Calculated properties

Calculations on the barium strontium oxide Ba3SrO4 (Cmmm) with HISS yield a unit cell volume of 319.6 Å³ and a number of formula units Z of 2. With B3LYP, we obtain for A15 Ti3Ir a unit cell volume (8 atoms) of 127.7 Å³. With GGA-PBEsol, we obtain for the zirconium cobalt phosphide ZrCoP (Pnma) a unit cell volume of 162.2 Å³ and a number of atoms in the cell of 12. Calculations on intermetallic PdPtAgGa (I4/mmm) with r2SCAN+SOC yield a unit cell volume (Z = 4) of 244.5 Å³. Calculations on intermetallic Zr5AgIn4 (P4/mmm) with GGA-PBEsol yield a unit cell volume (10 atoms) of 207.9 Å³. With r²SCAN, we obtain for intermetallic RhPtZnGa (F-43m) a unit cell volume (Z = 4) of 221.3 Å³. With r²SCAN, we obtain for the zirconium sulfide ZrS (P4/nmm) a unit cell volume (Z = 2) of 72.04 Å³. Calculations on LuSe2 (C2/m) with r²SCAN yield a unit cell volume of 324.1 Å³ and a number of atoms in the cell of 12.